ZnPdTeO6 (space group P-31c) by r2SCAN → mean Bader basin volume V_Bader of Zn 9.2 Å3, mean Bader basin volume V_Bader of Pd 10.7 Å3, mean Bader basin volume V_Bader of Te 8.6 Å3, mean Bader basin volume V_Bader of O 12.0 Å3
Bi24V2O41 (space group P222) by r2SCAN → mean Bader basin volume V_Bader of Bi 20.0 Å3, mean Bader basin volume V_Bader of V 7.4 Å3, mean Bader basin volume V_Bader of O 14.5 Å3
C9H16N2O4S (space group P21) by r²SCAN+rVV10 → mean Bader basin volume V_Bader of C 7.7 Å3, mean Bader basin volume V_Bader of H 5.2 Å3, mean Bader basin volume V_Bader of O 18.3 Å3, mean Bader basin volume V_Bader of N 14.4 Å3, mean Bader basin volume V_Bader of S 7.8 Å3
Ag14ZnIn (space group Amm2) by r2SCAN → mean Bader basin volume V_Bader of Ag 17.5 Å3, mean Bader basin volume V_Bader of Zn 14.7 Å3, mean Bader basin volume V_Bader of In 18.1 Å3
Sc4Bi3Sb (space group P2/c) by r²SCAN+rVV10 → mean Bader basin volume V_Bader of Sc 12.6 Å3, mean Bader basin volume V_Bader of Bi 40.3 Å3, mean Bader basin volume V_Bader of Sb 39.4 Å3
Ca3Au2Bi (space group P-3m1) by r2SCAN → mean Bader basin volume V_Bader of Ca 14.5 Å3, mean Bader basin volume V_Bader of Au 34.5 Å3, mean Bader basin volume V_Bader of Bi 45.2 Å3
C10H12CdCl2CuN4O7 (space group P-1) by r²SCAN+rVV10 → mean Bader basin volume V_Bader of Cl 32.8 Å3
Li4UO5 (space group I4/m) by r2SCAN → mean Bader basin volume V_Bader of Li 3.0 Å3, mean Bader basin volume V_Bader of U 13.9 Å3, mean Bader basin volume V_Bader of O 14.7 Å3
Ge3Te4 (space group R-3m) by r²SCAN+rVV10 → mean Bader basin volume V_Bader of Ge 18.9 Å3, mean Bader basin volume V_Bader of Te 33.5 Å3
Ca2PtCu (space group P21/m) by r2SCAN → mean Bader basin volume V_Bader of Ca 14.9 Å3, mean Bader basin volume V_Bader of Pt 36.1 Å3, mean Bader basin volume V_Bader of Cu 26.5 Å3
C2H8N2O3 (space group Pna21) by r²SCAN+rVV10 → mean Bader basin volume V_Bader of C 9.5 Å3, mean Bader basin volume V_Bader of H 5.2 Å3, mean Bader basin volume V_Bader of O 16.0 Å3, mean Bader basin volume V_Bader of N 8.1 Å3
Rb2Pd3S4 (space group Fmmm) by r2SCAN → mean Bader basin volume V_Bader of Rb 28.5 Å3, mean Bader basin volume V_Bader of Pd 19.4 Å3, mean Bader basin volume V_Bader of S 27.4 Å3
CaAg2Au4Sn (space group R-3m) by r2SCAN → mean Bader basin volume V_Bader of Ca 12.2 Å3, mean Bader basin volume V_Bader of Ag 17.9 Å3, mean Bader basin volume V_Bader of Au 22.8 Å3, mean Bader basin volume V_Bader of Sn 17.9 Å3
Ag3Te2Cl (space group P-1) by r²SCAN+rVV10 → mean Bader basin volume V_Bader of Ag 21.2 Å3, mean Bader basin volume V_Bader of Te 31.9 Å3, mean Bader basin volume V_Bader of Cl 24.5 Å3
Be2SnSiAs4 (space group I-4) by r2SCAN → mean Bader basin volume V_Bader of Be 2.7 Å3, mean Bader basin volume V_Bader of Sn 23.1 Å3, mean Bader basin volume V_Bader of Si 14.0 Å3, mean Bader basin volume V_Bader of As 30.5 Å3
Zr(HPO3)2 (space group P-3m1) by r²SCAN+rVV10 → mean Bader basin volume V_Bader of Zr 10.0 Å3, mean Bader basin volume V_Bader of H 9.3 Å3, mean Bader basin volume V_Bader of P 3.6 Å3, mean Bader basin volume V_Bader of O 16.7 Å3
Nb2Ru3Ga (space group Cmmm) by r2SCAN → mean Bader basin volume V_Bader of Nb 12.6 Å3, mean Bader basin volume V_Bader of Ru 17.5 Å3, mean Bader basin volume V_Bader of Ga 12.2 Å3
Ti4VIn3 (space group P4/mmm) by r2SCAN → mean Bader basin volume V_Bader of Ti 13.6 Å3, mean Bader basin volume V_Bader of V 16.3 Å3, mean Bader basin volume V_Bader of In 24.6 Å3
CuCrHfS4 (space group Cm) by r2SCAN → mean Bader basin volume V_Bader of Cu 14.2 Å3, mean Bader basin volume V_Bader of Cr 9.8 Å3, mean Bader basin volume V_Bader of Hf 12.0 Å3, mean Bader basin volume V_Bader of S 25.2 Å3
SbAsP2 (space group Cm) by r²SCAN+rVV10 → mean Bader basin volume V_Bader of Sb 25.4 Å3, mean Bader basin volume V_Bader of As 23.5 Å3, mean Bader basin volume V_Bader of P 22.2 Å3
Sr3CaSn16 (space group Imm2) by r2SCAN → mean Bader basin volume V_Bader of Sr 19.8 Å3, mean Bader basin volume V_Bader of Ca 15.2 Å3, mean Bader basin volume V_Bader of Sn 31.1 Å3
MoMnFe4 (space group F-43m) by r2SCAN → mean Bader basin volume V_Bader of Mo 16.2 Å3, mean Bader basin volume V_Bader of Mn 12.1 Å3, mean Bader basin volume V_Bader of Fe 12.1 Å3
Zr3TaTe8 (space group R-3m) by r²SCAN+rVV10 → mean Bader basin volume V_Bader of Zr 14.9 Å3, mean Bader basin volume V_Bader of Ta 16.2 Å3, mean Bader basin volume V_Bader of Te 38.5 Å3
NbNiAl (space group I4mm) by r2SCAN → mean Bader basin volume V_Bader of Nb 16.2 Å3, mean Bader basin volume V_Bader of Ni 16.7 Å3, mean Bader basin volume V_Bader of Al 9.2 Å3